DFT results

Task: estimate the PBE+U result for Li3FeNi4O8 [C2/m].
Answer: cell volume (32 atoms) 288.3 Å³

Q: What does MACE-MPA-0 (machine-learned potential) give for AlIn3Si2S2 [C2]?
A: The unit cell volume (16 atoms) is 412.3 Å³.

Task: estimate the OFR2 result for HfWO4 [Cmmm].
Answer: volume of the unit cell (12 atoms) 142.2 Å³

Task: estimate the PBE result for BaI9 [Cm].
Answer: cell volume (Z = 4) 5713 Å³ and volume per atom 142.8 Å³

Task: estimate the r²SCAN result for CaNb3C3 [I4132].
Answer: unit cell volume (Z = 8) 775.0 Å³

Task: estimate the BEEF-vdW result for Li6PO5Cl [F-43m].
Answer: unit cell volume 566.5 Å³, number of formula units Z 4 and volume per atom 10.89 Å³

Q: What does r2SCAN+U+rVV10 give for Co2(PO4)Cl [I41/amd]?
A: The unit cell volume is 410.2 Å³, the number of formula units Z is 4 and the volume per atom is 12.82 Å³.

Task: estimate the PBEsol result for Zr4Ag3Au5 [I4mm].
Answer: volume of the conventional unit cell 445.2 Å³ and number of formula units Z 2